Calculated properties

r²SCAN predicts that Zr<sub>2</sub>BiS (R3m) has an E above hull of 112 meV per atom, a cohesive energy (E<sub>coh</sub>) of 5.21 eV/atom, a D(E<sub>F</sub>) of 0.59 per eV per atom, an unrenormalised electronic heat capacity coefficient of 5.60 mJ/(mol K²), a mass density of 8.12 g/cm3 and a formation enthalpy with spin-orbit coupling of -1.042 eV/atom.
r²SCAN gives Ti<sub>2</sub>Nb<sub>2</sub>Ir (I4/mmm) an E above hull of 47 meV per atom, a cohesive energy (E<sub>coh</sub>) of 6.30 eV/atom, a D(E<sub>F</sub>) of 0.80 per eV per atom, an unrenormalised electronic heat capacity coefficient of 9.45 mJ/(mol K²), a mass density of 9.66 g/cm3 and a formation enthalpy with spin-orbit coupling of -0.428 eV/atom.
r²SCAN gives Y<sub>6</sub>MgAg<sub>5</sub> (Immm) an E above hull of 10 meV per atom, a cohesive energy (E<sub>coh</sub>) of 3.68 eV/atom, a D(E<sub>F</sub>) of 0.61 per eV per atom, an unrenormalised electronic heat capacity coefficient of 17.3 mJ/(mol K²) and a mass density of 6.24 g/cm3.
r2SCAN, harmonic gives Sc<sub>4</sub>MgB<sub>4</sub>ON<sub>2</sub> (P-3m1) a band-edge frequency ratio f<sub>upper</sub>/f<sub>lower</sub> of the first phononic bandgap calculated with r2SCAN (1 if no gap exists) of 1, a zero-point energy (r2SCAN) of 80.0 meV per atom and a vibrational contribution to the entropy at 298 K using the r²SCAN functional of 160 J/(mol K).
r2SCAN+rVV10 predicts that Ba<sub>5</sub>LaTe<sub>6</sub> (C2/m) has an E above hull of 20 meV per atom, a cohesive energy (E<sub>coh</sub>) of 4.58 eV/atom, a D(E<sub>F</sub>) of 0.27 per eV per atom, an unrenormalised electronic heat capacity coefficient of 7.6 mJ/(mol K²), a mass density of 5.37 g/cm3 and a formation enthalpy with spin-orbit coupling of -2.042 eV/atom.
r²SCAN gives Y<sub>4</sub>PtSe<sub>3</sub> (I4/mmm) an E above hull of 67 meV per atom, a cohesive energy (E<sub>coh</sub>) of 5.54 eV/atom, a D(E<sub>F</sub>) of 0.65 per eV per atom, an unrenormalised electronic heat capacity coefficient of 12.32 mJ/(mol K²), a mass density of 6.72 g/cm3 and a formation enthalpy with spin-orbit coupling of -1.826 eV/atom.
r2SCAN+rVV10 predicts that a-AlBaO<sub>x</sub> (Al:Ba = 79:21) (remark: a learned potential made the glass) has a phonon entropy S<sub>ph</sub> (T = 300 K) of 2.07 k_B per atom and a phonon zero-point energy of 82.3 meV per atom.
r²SCAN predicts that SrCd (Pm-3m) has an E above hull of 0.0 meV per atom, a cohesive energy (E<sub>coh</sub>) of 1.77 eV/atom, a D(E<sub>F</sub>) of 0.69 per eV per atom, an unrenormalised electronic heat capacity coefficient of 3.24 mJ/(mol K²) and a mass density of 5.03 g/cm3.
r²SCAN predicts that Ca<sub>2</sub>MgAu<sub>4</sub>Sn<sub>3</sub> (P-4m2) has an E above hull of 69 meV per atom, a cohesive energy (E<sub>coh</sub>) of 3.50 eV/atom, a D(E<sub>F</sub>) of 0.41 per eV per atom, an unrenormalised electronic heat capacity coefficient of 9.6 mJ/(mol K²), a mass density of 8.80 g/cm3 and a formation enthalpy with spin-orbit coupling of -0.584 eV/atom.
r²SCAN gives Sc<sub>3</sub>RhGa<sub>2</sub>AlSn<sub>2</sub> (Amm2) an E above hull of 60 meV per atom, a cohesive energy (E<sub>coh</sub>) of 4.42 eV/atom, a D(E<sub>F</sub>) of 0.29 per eV per atom, an unrenormalised electronic heat capacity coefficient of 6.21 mJ/(mol K²), a mass density of 6.11 g/cm3 and a formation enthalpy with spin-orbit coupling of -0.717 eV/atom.
PBEsol+DMFT predicts that Co<sub>2</sub>PtAl<sub>3</sub> (P4/mmm) has a Sommerfeld constant of 5.442 mJ/(mol K²).
PBEsol+DMFT gives MgTi2O4 (Fd-3m) (-1% uniaxial strain along [001]) a Sommerfeld constant of 20.153 mJ/(mol K²).
PBEsol+DMFT gives CsCl-type ZrRu a Sommerfeld constant of 1.318 mJ/(mol K²).
PBEsol+DMFT predicts that TaMoIr2 (Cmmm) has a Sommerfeld constant of 7.160 mJ/(mol K²).
r²SCAN gives Cr<sub>5</sub>Ir<sub>6</sub>Si (Immm) an E above hull of 0.0 meV per atom, a cohesive energy (E<sub>coh</sub>) of 5.78 eV/atom, a D(E<sub>F</sub>) of 0.44 per eV per atom, an unrenormalised electronic heat capacity coefficient of 12.5 mJ/(mol K²), a mass density of 14.77 g/cm3 and a formation enthalpy with spin-orbit coupling of -0.367 eV/atom.
r²SCAN gives Ba<sub>2</sub>Ir<sub>3</sub>CuSb<sub>4</sub> (P-4m2) an E above hull of 63 meV per atom, a cohesive energy (E<sub>coh</sub>) of 4.52 eV/atom, a D(E<sub>F</sub>) of 0.50 per eV per atom, an unrenormalised electronic heat capacity coefficient of 11.8 mJ/(mol K²), a mass density of 9.98 g/cm3 and a formation enthalpy with spin-orbit coupling of -0.556 eV/atom.
r²SCAN predicts that Y<sub>4</sub>MgAuZn<sub>2</sub> (R-3m) has an E above hull of 26 meV per atom, a cohesive energy (E<sub>coh</sub>) of 3.52 eV/atom, a D(E<sub>F</sub>) of 0.67 per eV per atom, an unrenormalised electronic heat capacity coefficient of 12.64 mJ/(mol K²), a mass density of 6.17 g/cm3 and a formation enthalpy with spin-orbit coupling of -0.466 eV/atom.
r²SCAN predicts that RbIn<sub>3</sub>Cr<sub>2</sub>O<sub>8</sub>(OH)<sub>6</sub> (R-3m) has a vibrational contribution to the entropy at 50 K of 49 J/(mol K), a vibrational contribution to the entropy at 100 K of 148 J/(mol K), a vibrational contribution to the entropy at 200 K of 333 J/(mol K), a vibrational contribution to the entropy at 298 K of 484 J/(mol K), a vibrational contribution to the entropy at 600 K of 822 J/(mol K) and a vibrational contribution to the entropy at 1000 K of 1108 J/(mol K).
first-order quasi-harmonic phonons in HSE06 (with r2SCAN's k-mesh correction) gives ZnP2N4 (R-3) a coefficient of linear thermal expansion α<sub>L</sub> at 300 K, averaged over directions (HSE06 hybrid functional) of 2.3 ppm/°C, an average linear CTE (300–1000 K, HSE06) of 3.7 ppm/°C, a HSE06 Grüneisen parameter γ at 300 K of 0.68, a HSE06-calculated thermal pressure slope α<sub>V</sub>·K<sub>T</sub> at 300 K of 1.51 MPa/K, a Reuss bound on the bulk modulus at 300 K calculated with the HSE06 hybrid functional of 220.7 GPa and a heat capacity at constant pressure at 300 K by HSE06 of 100.1 J/(mol K).
r²SCAN predicts that Pd5In (Cmmm) has an E above hull of 3 meV per atom, a cohesive energy (E<sub>coh</sub>) of 4.16 eV/atom, a D(E<sub>F</sub>) of 0.77 per eV per atom, an unrenormalised electronic heat capacity coefficient of 10.86 mJ/(mol K²) and a mass density of 11.49 g/cm3.
r²SCAN gives Ag<sub>2</sub>CO<sub>3</sub> (silver carbonate) (P2<sub>1</sub>/m) (at 4 GPa) a frequency of the lowest Γ-point optical mode (negative values denote imaginary frequencies) of 18.48 cm-1, a linear CTE α<sub>avg</sub> (300 K) of 13.60 ppm/°C, a thermodynamic Grüneisen parameter γ<sub>th</sub> at 300 K of 1.250, a C<sub>p</sub> at 300 K of 107.28 J/(mol K) and an entropy at 298.15 K of 153.36 J/(mol K). Experimentally, Ag2CO3 (P21/m) at ambient pressure has a heat capacity of 112.5 J/(mol K) (298 K) and a standard entropy of 167.4 J/(mol K) (298 K).
r²SCAN gives Ca<sub>2</sub>MgZn<sub>9</sub> (R-3m) an E above hull of 104 meV per atom, a cohesive energy (E<sub>coh</sub>) of 1.76 eV/atom, a D(E<sub>F</sub>) of 0.38 per eV per atom, an unrenormalised electronic heat capacity coefficient of 10.7 mJ/(mol K²) and a mass density of 5.41 g/cm3.
r2SCAN+U predicts that CoPa<sub>4</sub>O<sub>10</sub> (I4/m) has an E above hull of 90 meV per atom, a D(E<sub>F</sub>) of 0.45 per eV per atom, an unrenormalised electronic heat capacity coefficient of 15.8 mJ/(mol K²), a mass density of 9.85 g/cm3 and a formation enthalpy with spin-orbit coupling of -3.624 eV/atom.
r2SCAN+rVV10 predicts that La5AsTe5 (C2/m) has an E above hull of 39 meV per atom, a cohesive energy (E<sub>coh</sub>) of 5.19 eV/atom, a D(E<sub>F</sub>) of 0.39 per eV per atom, an unrenormalised electronic heat capacity coefficient of 10.1 mJ/(mol K²), a mass density of 5.97 g/cm3 and a formation enthalpy with spin-orbit coupling of -1.842 eV/atom.